Calculated properties

Formula  Symmetry  Method  Result
NiPd2Au  R-3m  r2SCAN  Ni-site V_zz -1.13 ×10²¹ V/m²; EFG asymmetry (Ni) 0.00; magnitude of e²qQ/h at the Ni site 4.42 MHz; highest ν_NQR(Ni) 2.21 MHz; Pd-site V_zz 5.05 ×10²¹ V/m²; EFG asymmetry (Pd) 0.00
Pb2OBrF  Cmme  r2SCAN  Pb-site V_zz -36.3 ×10²¹ V/m²; EFG asymmetry (Pb) 0.87; O-site V_zz -0.40 ×10²¹ V/m²; EFG asymmetry (O) 0.37; magnitude of e²qQ/h at the O site 0.249 MHz; highest ν_NQR(O) 0.073 MHz
KEuAg2Te4  P4mm  r²SCAN+rVV10  Eu-site V_zz 2.55 ×10²¹ V/m²; EFG asymmetry (Eu) 0.00; magnitude of e²qQ/h at the Eu site 55.7 MHz; highest ν_NQR(Eu) 16.7 MHz
La2PdCu3Zn4  P-4m2  r2SCAN  La-site V_zz -0.38 ×10²¹ V/m²; EFG asymmetry (La) 0.47; magnitude of e²qQ/h at the La site 1.90 MHz; highest ν_NQR(La) 0.397 MHz; Pd-site V_zz 8.43 ×10²¹ V/m²; EFG asymmetry (Pd) 0.00
CaAg8Zn4  I4/mmm  r2SCAN  Zn-site V_zz -2.49 ×10²¹ V/m²; EFG asymmetry (Zn) 0.61; magnitude of e²qQ/h at the Zn site 7.35 MHz; highest ν_NQR(Zn) 2.07 MHz
C6H8CuN10O2  P21/c  r²SCAN+rVV10  Cu-site V_zz -14.1 ×10²¹ V/m²; EFG asymmetry (Cu) 0.21; magnitude of e²qQ/h at the Cu site 75.2 MHz; highest ν_NQR(Cu) 37.9 MHz; O-site V_zz -12.1 ×10²¹ V/m²; EFG asymmetry (O) 0.71
Mg3Cu2Ga3  Cmcm  r2SCAN  Cu-site V_zz 2.23 ×10²¹ V/m²; EFG asymmetry (Cu) 0.29; magnitude of e²qQ/h at the Cu site 11.9 MHz; highest ν_NQR(Cu) 6.02 MHz
Ba4SnBi  I41/amd  r2SCAN  Ba-site V_zz -2.27 ×10²¹ V/m²; EFG asymmetry (Ba) 0.70; magnitude of e²qQ/h at the Ba site 13.0 MHz; highest ν_NQR(Ba) 6.99 MHz; Sn-site V_zz 0.30 ×10²¹ V/m²; EFG asymmetry (Sn) 0.00
Y2ZnTiO6  R3  r2SCAN  Zn-site V_zz 3.74 ×10²¹ V/m²; EFG asymmetry (Zn) 0.00; magnitude of e²qQ/h at the Zn site 11.0 MHz; highest ν_NQR(Zn) 3.31 MHz; Ti-site V_zz 1.77 ×10²¹ V/m²; EFG asymmetry (Ti) 0.00
Ba2HfTiO6  Fm-3m  r2SCAN  Ba-site V_zz 0.00 ×10²¹ V/m²; Hf-site V_zz 0.00 ×10²¹ V/m²; Ti-site V_zz 0.00 ×10²¹ V/m²; O-site V_zz 1.43 ×10²¹ V/m²; EFG asymmetry (O) 0.00; magnitude of e²qQ/h at the O site 0.888 MHz
Pb4SnTeS4  R3m  r²SCAN+rVV10  Sn-site V_zz -0.43 ×10²¹ V/m²; EFG asymmetry (Sn) 0.00; Te-site V_zz 11.5 ×10²¹ V/m²; EFG asymmetry (Te) 0.00
Ti4NbNi5Sn5  R3m  r2SCAN  Nb-site V_zz -1.76 ×10²¹ V/m²; EFG asymmetry (Nb) 0.00; magnitude of e²qQ/h at the Nb site 13.6 MHz; highest ν_NQR(Nb) 2.27 MHz
La5Ge2P2  Cmce  r²SCAN+rVV10  Ge-site V_zz 10.3 ×10²¹ V/m²; EFG asymmetry (Ge) 0.20; magnitude of e²qQ/h at the Ge site 48.9 MHz; highest ν_NQR(Ge) 8.13 MHz; P-site V_zz -1.74 ×10²¹ V/m²; EFG asymmetry (P) 0.72
KGdS2  R-3m  r²SCAN+rVV10  K-site V_zz -1.70 ×10²¹ V/m²; EFG asymmetry (K) 0.00; magnitude of e²qQ/h at the K site 2.48 MHz; highest ν_NQR(K) 1.24 MHz; Gd-site V_zz 4.58 ×10²¹ V/m²; EFG asymmetry (Gd) 0.01
LiBa2Pt  R3m  r²SCAN+rVV10  Li-site V_zz 0.20 ×10²¹ V/m²; EFG asymmetry (Li) 0.00; magnitude of e²qQ/h at the Li site 0.194 MHz; highest ν_NQR(Li) 0.097 MHz
HfPd9Ga2  P4/mmm  r2SCAN  Hf-site V_zz -0.65 ×10²¹ V/m²; EFG asymmetry (Hf) 0.00; magnitude of e²qQ/h at the Hf site 52.9 MHz; highest ν_NQR(Hf) 11.3 MHz; Ga-site V_zz 0.25 ×10²¹ V/m²; EFG asymmetry (Ga) 0.00
Ag2B2SeS3  C2  r2SCAN  Ag-site V_zz 10.3 ×10²¹ V/m²; EFG asymmetry (Ag) 0.23; B-site V_zz 0.26 ×10²¹ V/m²; EFG asymmetry (B) 0.33; magnitude of e²qQ/h at the B site 0.252 MHz; highest ν_NQR(B) 0.128 MHz
BiSc2RuO8  Cmmm  r2SCAN  Bi-site V_zz 34.5 ×10²¹ V/m²; EFG asymmetry (Bi) 0.24; magnitude of e²qQ/h at the Bi site 352 MHz; highest ν_NQR(Bi) 58.4 MHz; Sc-site V_zz -1.44 ×10²¹ V/m²; EFG asymmetry (Sc) 0.87
AgCuGa2Te2Se2  C2  r²SCAN+rVV10  Ag-site V_zz -1.85 ×10²¹ V/m²; EFG asymmetry (Ag) 0.46; Cu-site V_zz 1.43 ×10²¹ V/m²; EFG asymmetry (Cu) 0.58; magnitude of e²qQ/h at the Cu site 7.63 MHz; highest ν_NQR(Cu) 4.02 MHz
Na6I5Cl  C2/m  r²SCAN+rVV10  Cl-site V_zz 0.072 ×10²¹ V/m²; EFG asymmetry (Cl) 0.11; magnitude of e²qQ/h at the Cl site 0.143 MHz; highest ν_NQR(Cl) 0.072 MHz
Pd2InSn  Pmmn  r2SCAN  Pd-site V_zz -9.82 ×10²¹ V/m²; EFG asymmetry (Pd) 0.07; magnitude of e²qQ/h at the Pd site 157 MHz; highest ν_NQR(Pd) 47.0 MHz; In-site V_zz 7.26 ×10²¹ V/m²; EFG asymmetry (In) 0.15
CuFe2(AsO4)2(OH)2  P-1  r²SCAN+U  H-site V_zz 3.80 ×10²¹ V/m²; EFG asymmetry (H) 0.01; magnitude of e²qQ/h at the H site 0.263 MHz; highest ν_NQR(H) 0.198 MHz; As-site V_zz 2.99 ×10²¹ V/m²; EFG asymmetry (As) 0.74
LaYAuZn  P4mm  r2SCAN  Zn-site V_zz 0.90 ×10²¹ V/m²; EFG asymmetry (Zn) 0.00; magnitude of e²qQ/h at the Zn site 2.65 MHz; highest ν_NQR(Zn) 0.796 MHz
Mn3GeC  I4/mcm  r2SCAN  Ge-site V_zz -8.05 ×10²¹ V/m²; EFG asymmetry (Ge) 0.00; magnitude of e²qQ/h at the Ge site 38.2 MHz; highest ν_NQR(Ge) 6.36 MHz; C-site V_zz 0.63 ×10²¹ V/m²; EFG asymmetry (C) 0.00
Sr2Au3Al4Sb  P-4m2  r2SCAN  Sr-site V_zz 2.85 ×10²¹ V/m²; EFG asymmetry (Sr) 0.88; magnitude of e²qQ/h at the Sr site 21.0 MHz; highest ν_NQR(Sr) 3.27 MHz; Sb-site V_zz -21.8 ×10²¹ V/m²; EFG asymmetry (Sb) 0.00
Ba2UO2(PO4)2  C2/m  r2SCAN  P-site V_zz -3.08 ×10²¹ V/m²; EFG asymmetry (P) 0.83
Ag2RhF6  P42/mnm  r2SCAN  Ag-site V_zz 1.32 ×10²¹ V/m²; EFG asymmetry (Ag) 0.73; Rh-site V_zz -9.66 ×10²¹ V/m²; EFG asymmetry (Rh) 0.93
CsPuVSe4  P21/m  r²SCAN+rVV10  Cs-site V_zz 4.56 ×10²¹ V/m²; EFG asymmetry (Cs) 0.98; magnitude of e²qQ/h at the Cs site 0.378 MHz; highest ν_NQR(Cs) 0.073 MHz; V-site V_zz -5.20 ×10²¹ V/m²; EFG asymmetry (V) 0.19
CoPd  Pmma  r2SCAN  Co-site V_zz -0.21 ×10²¹ V/m²; EFG asymmetry (Co) 0.05; magnitude of e²qQ/h at the Co site 2.17 MHz; highest ν_NQR(Co) 0.464 MHz; Pd-site V_zz 0.54 ×10²¹ V/m²; EFG asymmetry (Pd) 0.74
BaSrMgS3  Pnma  r²SCAN+rVV10  Ba-site V_zz -7.77 ×10²¹ V/m²; EFG asymmetry (Ba) 0.78; magnitude of e²qQ/h at the Ba site 44.3 MHz; highest ν_NQR(Ba) 24.3 MHz; Sr-site V_zz -2.31 ×10²¹ V/m²; EFG asymmetry (Sr) 0.46
YMg2Au8  C2/m  r2SCAN  Y-site V_zz -1.08 ×10²¹ V/m²; EFG asymmetry (Y) 0.84; Mg-site V_zz 0.53 ×10²¹ V/m²; EFG asymmetry (Mg) 0.45; magnitude of e²qQ/h at the Mg site 2.53 MHz; highest ν_NQR(Mg) 0.733 MHz
BaSrNb4O12  P4/mmm  r2SCAN  Ba-site V_zz 1.42 ×10²¹ V/m²; EFG asymmetry (Ba) 0.00; magnitude of e²qQ/h at the Ba site 8.09 MHz; highest ν_NQR(Ba) 4.04 MHz; Sr-site V_zz -0.66 ×10²¹ V/m²; EFG asymmetry (Sr) 0.00